Computed values

Crystal & Space group & Functional & Result \\
\hline
ZnFeSnO4 & P4122 & r2SCAN+U & electron DOS mass mde 0.27 m_0; CB effective density of states at 300 K 3.6e+18 per cm³; separation between the lowest conduction band and the next one of the same spin 2.40 eV; effective hole mass for density of states calculations 24 m_0; effective density of states in the valence band at 300 K 3e+21 per cm³; ΔE to next VB (same spin) 0.00 eV \\
trigonal CsNaNiH₆ & P312, trigonal & r2SCAN & electron DOS mass mde 3.4 m_0; CB effective density of states at 300 K 1.5e+20 per cm³; energy offset of the second conduction band from the first 0.73 eV; mh* 28 m_0; effective hole mass for density of states calculations 15 m_0; effective density of states in the valence band at 300 K 1.4e+21 per cm³ \\
cubic Cs₂PuI₆ & Fm3̄m, cubic & r2SCAN+rVV10 & electron DOS mass mde 5.7 m_0; CB effective density of states at 300 K 3.4e+20 per cm³; separation between the lowest conduction band and the next one of the same spin 0.00 eV; mh* 7.5 m_0; effective hole mass for density of states calculations 7.3 m_0; effective density of states in the valence band at 300 K 5e+20 per cm³ \\
K3Pb2TaS6 & C2/m & r2SCAN+rVV10 & electron DOS mass mde 7.0 m_0; CB effective density of states at 300 K 4.7e+20 per cm³; energy offset of the second conduction band from the first 0.00 eV; mh* 0.39 m_0; effective hole mass for density of states calculations 2.5 m_0; effective density of states in the valence band at 300 K 9.7e+19 per cm³ \\